{"formula": "ordered Cd0.5Zn0.5GeP2", "sg": "I-4", "case": "conduction electrons", "xc": "r2SCAN with spin–orbit coupling", "highest power factor over relaxation time (with a coefficient of at least 100 microvolt per K, 300 K) [×10¹⁰ W/(m K² s)]": 5.6, "highest power factor over relaxation time (with a coefficient of at least 100 microvolt per K, 600 K) [×10¹⁰ W/(m K² s)]": 49}
{"formula": "Cd(XeF2)(BF4)2", "sg": "P2_1/c", "xc": "r2SCAN+rVV10", "bulk modulus [GPa]": 26}
{"formula": "AgIn4Bi", "sg": "C2/m", "xc": "r²SCAN", "unscreened plasma energy of free electrons [eV]": 5.22, "least unscreened plasma energy over polarisations [eV]": 4.21, "lowest plasmon [eV]": 10.92, "plasmonic quality −ε1/ε2 at 633 nm": 1.2, "sunlight absorbed by an opaque piece [%]": 19, "daylight through a 10 nm film [%]": 15}
{"formula": "crystalline Ni3Ta on amorphous HfO2 with 4.5 O/nm² between them", "xc": "r²SCAN", "remark": "a learned potential made the glass", "work function of the parted electrode [eV]": 5.218, "unrelaxed work of separation [J/m²]": 3.686}
{"formula": "NbIr5", "sg": "Cmmm", "xc": "r²SCAN", "colour CIELAB (L*)": 85, "colour CIELAB (a*)": 0.00, "colour CIELAB (b*)": 1, "colour CIELAB (C*)": 1}
{"formula": "In2AlPAs2", "sg": "P3m1", "case": "at a pressure of 1.5 GPa", "xc": "MS1", "calculated band gap [eV]": 0.86}
{"formula": "HfO2", "sg": "P4_2/nmc", "case": "Sc at the Hf position", "xc": "r2SCAN with HSE06 band edges", "zero phonon line (electron capture at charge 0) [eV]": 5.57, "relaxation energy (electron capture at charge 0) [eV]": 1.64, "mean phonon energy (electron capture at charge 0) [meV]": 46, "lower bound on the Huang Rhys factor (electron capture at charge 0)": 35.8, "classical barrier to nonradiative capture (electron capture at charge 0) [eV]": 2.35, "emission peak if radiative (electron capture at charge 0) [eV]": 3.93}
{"formula": "ZnBeGe2N4", "sg": "I-4", "case": "Al at the Ge position, crystallographic site 2d, (x, y, z) = (0, 0.5, 0.75)", "xc": "r2SCAN with HSE06 band edges", "remark": "further charges may be stable", "transition level above valence band (0/-1) [eV]": 0.43, "transition level below conduction band (0/-1) [eV]": 3.39}
{"formula": "orthorhombic Y2W3O12", "xc": "HSE", "calculated least direct gap [eV]": 6.27, "calculated band gap with spin-orbit coupling [eV]": 6.21, "density [g/cm³]": 4.24, "energy above competing phases [meV/atom]": -62, "measured": "density = 4.4 g/cm³"}
{"formula": "Li2NiNpO6", "sg": "P1", "xc": "r2SCAN+U", "mean Bader basin volume (Li) [Å³]": 3.0, "mean Bader basin volume (Ni) [Å³]": 7.8, "mean Bader basin volume (Np) [Å³]": 13.0, "mean Bader basin volume (O) [Å³]": 13.0}
{"formula": "La2Rh6As3", "sg": "P-62m", "xc": "r²SCAN", "net moment [μB per atom]": 0.08}
{"formula": "TbCl2F", "sg": "C2/c", "xc": "r²SCAN", "elastic constant (C11) [GPa]": 110, "elastic constant (C12) [GPa]": 47.0, "elastic constant (C13) [GPa]": 58.0, "elastic constant (C22) [GPa]": 76.3, "elastic constant (C23) [GPa]": 46.5, "elastic constant (C33) [GPa]": 116}
{"formula": "Cs6Fe2O5", "sg": "C2/m", "xc": "r2SCAN+U+rVV10", "bulk over shear modulus": 2.95, "longitudinal sound speed [km/s]": 3.12, "transverse sound speed [km/s]": 1.51, "mean sound speed [km/s]": 1.69, "Debye temperature [K]": 172, "minimum lattice thermal conductivity [W/(m K)]": 0.40}
{"formula": "CaAu9Al2", "sg": "I4_1/amd", "xc": "r²SCAN", "electrons per atom (filled shells, Au 5d)": 9.7, "band centre from the Fermi level (filled shells, Au 5d) [eV]": -4.86, "electrons per atom (filled shells, Al 3p)": 2.6, "band centre from the Fermi level (filled shells, Al 3p) [eV]": -4.43}
{"formula": "cuspidine (Ca4Si2O7F2)", "xc": "r²SCAN", "remark": "without LO-TO splitting", "top optical phonon [cm⁻¹]": 1063}
{"formula": "Mg4Pt", "sg": "Pbam", "xc": "r²SCAN", "plasma frequency [eV]": 6.29, "rms Fermi velocity [×10⁵ m/s]": 9.07, "resistivity times mean free path [×10⁻¹⁶ Ω m²]": 11.9, "lowest plasma frequency [eV]": 5.64, "highest plasma frequency [eV]": 6.70, "resistivity times mean free path along best axis [×10⁻¹⁶ Ω m²]": 11.0}
{"formula": "LiNbO3-type ZnSnO3", "sg": "R3c", "xc": "r²SCAN", "band gap's slope at 300 K (by thermal expansion) [meV/K]": -0.18, "band gap's zero point shift (by thermal expansion) [meV]": -54, "band gap's shift at 300 K (by thermal expansion) [meV]": -85}
{"formula": "MgAuZn2", "sg": "Cmcm", "xc": "r²SCAN", "energy of formation [eV per atom]": -0.28}
{"formula": "Mn2NiGa martensite", "sg": "I-4m2", "xc": "r²SCAN", "volume [Å³ per atom]": 12.9}
{"formula": "In3AlSb4", "sg": "I-42m", "case": "(101) surface, ending in half a plane of In over Sb", "xc": "r2SCAN+rVV10", "outer atoms move out from slab middle (In) [Å]": -0.86}
{"formula": "Mg8Pt2Ag", "sg": "C2/m", "xc": "r²SCAN", "mean Bader basin volume (Mg) [Å³]": 8.7, "mean Bader basin volume (Pt) [Å³]": 51.8, "mean Bader basin volume (Ag) [Å³]": 50.2}
{"formula": "Pd3PtAl4", "sg": "R3", "xc": "r²SCAN", "absorption of a small sphere in water (400 to 700 nm) [μm²/μm³]": 15, "absorption of a small sphere in water (700 to 1350 nm) [μm²/μm³]": 4.4}
{"formula": "BaAu2AlSn", "sg": "Cmme", "case": "Si at the Sn position, substituted fraction x = 1/6", "xc": "r²SCAN", "substitution energy [eV]": 0.79}
{"formula": "ordered AlP0.75As0.25", "sg": "R-3m", "xc": "GGA-PBEsol", "lowest optical phonon at the zone centre (negative if imaginary) [cm⁻¹]": 89.85}